When Ba1 I1 Zn1 [P-3m1] is calculated with r2SCAN+rVV10, from the optical spectrum, the free-carrier plasma energy is 3.05 eV.

When CsBiMo2O8 [P-3m1] is calculated with DD-r2SCANH with spin-orbit coupling, the calculated VBM–CBM gap is 5.5 eV.

We ran r²SCAN on FeGaF6 [P21/c] and found that its volumetric mass density is 4.12 g/cm^3, its E_compound − E_competing phases is 6 meV/atom and its cohesive energy is 4.35 eV per atom.

We ran r²SCAN on C2 Hf1 Ta1 [P4/nmm] (lattice fixed to that of HfZrC2) (remark: doubtful) and found that its DOS within ~0.2 eV of EF is 0.282 states/eV per atom.